{"formula": "TlGa2F7", "sg": "C2/m, no. 12", "xc": "r²SCAN+rVV10", "density [g/cm^3]": 5.66, "cohesive energy (E_coh) [eV/atom]": 4.21}
{"formula": "arsenolite (arsenic trioxide)", "xc": "r²SCAN+rVV10", "density [g/cm^3]": 4.03, "energy above the lowest-energy combination of other phases [meV/atom]": 8, "cohesive energy (E_coh) [eV/atom]": 4.22, "measured": "density = 3.865 g/cm³ (cubic), cohesive energy = 4.1007 eV per atom (arsenolite, 0 K)"}
{"formula": "EuOsB4", "sg": "Cmmm, no. 65", "xc": "r²SCAN", "density [g/cm^3]": 10.15, "energy above the lowest-energy combination of other phases [meV/atom]": 56, "cohesive energy (E_coh) [eV/atom]": 6.29, "DOS at EF [per eV per atom]": 0.39}
{"formula": "EuCrReB6", "sg": "Imm2", "xc": "PBE", "density [g/cm^3]": 8.57, "energy above the lowest-energy combination of other phases [meV/atom]": 33, "cohesive energy (E_coh) [eV/atom]": 6.16, "DOS at EF [per eV per atom]": 0.43}
{"formula": "TiGe2O6", "sg": "Pnnm, no. 58", "xc": "r²SCAN", "density [g/cm^3]": 5.51, "energy above the lowest-energy combination of other phases [meV/atom]": 10, "cohesive energy (E_coh) [eV/atom]": 5.59}
{"formula": "TiAl3-type Pd3Tl", "sg": "I4/mmm", "xc": "r²SCAN", "density [g/cm^3]": 13.16, "energy above the lowest-energy combination of other phases [meV/atom]": 6, "cohesive energy (E_coh) [eV/atom]": 3.84, "DOS at EF [per eV per atom]": 0.33}
{"formula": "GdIr3B2", "sg": "P6/mmm, no. 191", "xc": "r²SCAN", "density [g/cm^3]": 15.62, "energy above the lowest-energy combination of other phases [meV/atom]": 2, "cohesive energy (E_coh) [eV/atom]": 7.03, "DOS at EF [per eV per atom]": 0.16}
{"formula": "Eu3GeS4Br2", "sg": "R3", "xc": "r²SCAN+rVV10", "density [g/cm^3]": 4.79, "energy above the lowest-energy combination of other phases [meV/atom]": 138, "cohesive energy (E_coh) [eV/atom]": 4.35}
{"formula": "LiSnBi", "sg": "F-43m, no. 216", "xc": "r²SCAN", "density [g/cm^3]": 7.19, "cohesive energy (E_coh) [eV/atom]": 2.54, "DOS at EF [per eV per atom]": 0.11}
{"formula": "RbPS2F2", "sg": "C2/c, no. 15", "xc": "r²SCAN+rVV10", "density [g/cm^3]": 2.61, "cohesive energy (E_coh) [eV/atom]": 3.81}
{"formula": "Zr3CdC", "sg": "Cmcm", "xc": "r²SCAN+rVV10", "density [g/cm^3]": 7.03, "energy above the lowest-energy combination of other phases [meV/atom]": -5, "cohesive energy (E_coh) [eV/atom]": 5.93, "DOS at EF [per eV per atom]": 0.64}
{"formula": "Li2EuBe2Ge2", "sg": "R-3m, no. 166", "xc": "r²SCAN+rVV10", "density [g/cm^3]": 4.60, "energy above the lowest-energy combination of other phases [meV/atom]": 76, "cohesive energy (E_coh) [eV/atom]": 3.44, "DOS at EF [per eV per atom]": 0.51}
{"formula": "RbP3O8", "sg": "P-3, no. 147", "xc": "r²SCAN", "density [g/cm^3]": 3.26, "energy above the lowest-energy combination of other phases [meV/atom]": 0, "cohesive energy (E_coh) [eV/atom]": 5.06}
{"formula": "EuAu4Ge2", "sg": "Cmmm, no. 65", "xc": "r²SCAN", "density [g/cm^3]": 12.87, "energy above the lowest-energy combination of other phases [meV/atom]": 14, "cohesive energy (E_coh) [eV/atom]": 3.77, "DOS at EF [per eV per atom]": 0.43}
{"formula": "copper diselenide (CuSe2)", "sg": "Pnnm, no. 58", "xc": "r²SCAN", "density [g/cm^3]": 6.27, "cohesive energy (E_coh) [eV/atom]": 3.12, "DOS at EF [per eV per atom]": 0.47}
{"formula": "C3H3S2Br", "sg": "P21/m, no. 11", "xc": "r²SCAN+D4", "density [g/cm^3]": 2.11, "energy above the lowest-energy combination of other phases [meV/atom]": 151}
{"formula": "K2LiYBi2", "sg": "P-4m2, no. 115", "xc": "r²SCAN+rVV10", "density [g/cm^3]": 4.66, "energy above the lowest-energy combination of other phases [meV/atom]": -18, "cohesive energy (E_coh) [eV/atom]": 2.92}
{"formula": "TlAgS", "sg": "Cmcm, no. 63", "xc": "optB86b-vdW", "density [g/cm^3]": 7.49, "energy above the lowest-energy combination of other phases [meV/atom]": 42}
{"formula": "Th2Ge2Te", "sg": "I4/mmm, no. 139", "xc": "r²SCAN+rVV10", "density [g/cm^3]": 8.56, "energy above the lowest-energy combination of other phases [meV/atom]": 119, "cohesive energy (E_coh) [eV/atom]": 5.63, "DOS at EF [per eV per atom]": 0.25}
{"formula": "UPS", "sg": "P4/nmm, no. 129", "xc": "r²SCAN+rVV10", "density [g/cm^3]": 8.46, "energy above the lowest-energy combination of other phases [meV/atom]": -88, "cohesive energy (E_coh) [eV/atom]": 5.68, "DOS at EF [per eV per atom]": 0.48}
{"formula": "Rb2V4O9", "sg": "C2", "xc": "r²SCAN", "density [g/cm^3]": 3.62, "energy above the lowest-energy combination of other phases [meV/atom]": 0, "cohesive energy (E_coh) [eV/atom]": 5.64}
{"formula": "ScTiSi2", "sg": "Pmn21, no. 31", "xc": "r²SCAN", "density [g/cm^3]": 3.78, "energy above the lowest-energy combination of other phases [meV/atom]": 41, "cohesive energy (E_coh) [eV/atom]": 5.30, "DOS at EF [per eV per atom]": 0.61}
{"formula": "ordered Mg2.5Cd0.5Bi2", "sg": "P3m1, no. 156", "xc": "r²SCAN", "density [g/cm^3]": 6.33, "energy above the lowest-energy combination of other phases [meV/atom]": 13, "cohesive energy (E_coh) [eV/atom]": 2.13, "DOS at EF [per eV per atom]": 0.03}
{"formula": "Cs2TlBiF6", "sg": "I4/m, no. 87", "xc": "r²SCAN+rVV10", "density [g/cm^3]": 5.88}
{"formula": "YAl2Si2", "sg": "P4/mmm, no. 123", "xc": "r²SCAN", "density [g/cm^3]": 3.67, "energy above the lowest-energy combination of other phases [meV/atom]": 111, "cohesive energy (E_coh) [eV/atom]": 4.43, "DOS at EF [per eV per atom]": 0.43}
{"formula": "Hf2Ru4BeAs", "sg": "P4/mmm, no. 123", "xc": "r²SCAN", "density [g/cm^3]": 12.01, "cohesive energy (E_coh) [eV/atom]": 6.07, "DOS at EF [per eV per atom]": 0.54}
{"formula": "indium arsenate (InAsO4)", "sg": "P3121, no. 152", "xc": "PBEsol", "density [g/cm^3]": 4.63}
{"formula": "Li8V9O12(AsO4)7", "sg": "Pm, no. 6", "xc": "r²SCAN+U", "density [g/cm^3]": 3.82, "energy above the lowest-energy combination of other phases [meV/atom]": 0}
{"formula": "LaRh3Si2", "sg": "P6/mmm, no. 191", "xc": "PBE", "density [g/cm^3]": 8.27, "energy above the lowest-energy combination of other phases [meV/atom]": 37, "cohesive energy (E_coh) [eV/atom]": 6.11, "DOS at EF [per eV per atom]": 0.25}
{"formula": "CuMnO2F2", "sg": "Cmmm, no. 65", "xc": "r²SCAN+rVV10", "density [g/cm^3]": 4.69, "energy above the lowest-energy combination of other phases [meV/atom]": 134, "cohesive energy (E_coh) [eV/atom]": 4.34, "DOS at EF [per eV per atom]": 0.09}
{"formula": "HfIr2Be2", "sg": "I4/mmm, no. 139", "xc": "r²SCAN", "density [g/cm^3]": 14.30, "cohesive energy (E_coh) [eV/atom]": 6.35, "DOS at EF [per eV per atom]": 0.28}
{"formula": "RaHfBr6", "sg": "R-3, no. 148", "xc": "r²SCAN+rVV10", "density [g/cm^3]": 5.19, "energy above the lowest-energy combination of other phases [meV/atom]": 42, "cohesive energy (E_coh) [eV/atom]": 4.04}